Calculated properties

DFT-r2SCAN run on KTlMgF4 (space group I4mm) finished: formation energy from the elements = -3.06 eV atom⁻¹
r2SCAN+rVV10 run on K2CoO2F (space group P-3m1) (remark: doubtful: it includes the strain energy of another functional's geometry) finished: formation energy from the elements = -1.89 eV atom⁻¹
RPA@r2SCAN run on AlMo (space group R-3m) finished: formation energy from the elements = -0.01 eV atom⁻¹
DFT-r2SCAN run on MgAl2HfN4 (space group P2/m) finished: formation energy from the elements = -1.47 eV atom⁻¹
DFT-r2SCAN run on Mg4Ga2Sn3 (space group P-1) finished: formation energy from the elements = -0.07 eV atom⁻¹
r2SCAN+U run on CuAuCrO5 (space group R-3) finished: formation energy from the elements = -1.01 eV atom⁻¹
DFT-r2SCAN run on Fe7CoN2 (space group I4/mmm) finished: formation energy from the elements = -0.05 eV atom⁻¹
BEEF-vdW run on HfGe3S2Se6 (space group Pm) finished: formation energy from the elements = -0.41 eV atom⁻¹
DFT-r2SCAN run on V11As12 (space group R-3) finished: formation energy from the elements = -0.59 eV atom⁻¹
DFT-r2SCAN run on HoIrSn (space group P-62m) finished: formation energy from the elements = -0.94 eV atom⁻¹
PET-MAD-S 1.6 (machine-learned potential) run on Na2LiInBr6 (space group R3) finished: formation energy from the elements = -1.59 eV atom⁻¹
r2SCAN+rVV10 run on 2H-molybdenum(IV) sulfide finished: formation energy from the elements = -0.99 eV atom⁻¹; vs experiment: formation enthalpy -65.8 kcal/mol (298 K, crystalline, fluorine bomb calorimetry)
optB86b-vdW run on IrSb (space group P63/mmc) finished: formation energy from the elements = -0.13 eV atom⁻¹
PET-OMat-S (machine-learned potential) run on MnPt6In (space group P4/mmm) finished: formation energy from the elements = -0.36 eV atom⁻¹
DFT-r2SCAN run on Zr3FeSi3 (space group C2/m) finished: formation energy from the elements = -0.85 eV atom⁻¹
DFT-r2SCAN run on Sc5TaRu6 (space group Cmmm) finished: formation energy from the elements = -0.63 eV atom⁻¹
DFT-r2SCAN run on cubic perovskite rubidium manganese trichloride finished: formation energy from the elements = -1.92 eV atom⁻¹; vs experiment: RbMnCl3 (hexagonal, hexagonal BaTiO3 type, P63/mmc): formation enthalpy -224.7 kcal/mol (298 K, solution calorimetry)
DFT-r2SCAN run on silver zinc tin sulfide (Ag2ZnSnS4) (space group I-42m) finished: formation energy from the elements = -0.48 eV atom⁻¹
DFT-r2SCAN run on Zr(Ge1−xSix)2 (x = 0.25) (space group Cmcm), randomly mixed alloy finished: formation energy from the elements = -0.63 eV atom⁻¹
DFT-r2SCAN run on CaRuO5 (space group P21/c) finished: formation energy from the elements = -1.47 eV atom⁻¹
DFT-r2SCAN run on Sc6GaSe3S2 (space group C2/m) finished: formation energy from the elements = -1.73 eV atom⁻¹
r2SCAN+SOC run on PdTl2F6 (space group Fm-3m) (remark: doubtful: it includes the strain energy of another functional's geometry) finished: formation energy from the elements = -1.75 eV atom⁻¹
PET-OMat-S (machine-learned potential) run on SnPb2Si (space group R3m) finished: formation energy from the elements = 0.33 eV atom⁻¹
DFT-PBEsol run on Ba3PtO4 (space group I4/mmm) finished: formation energy from the elements = -2.11 eV atom⁻¹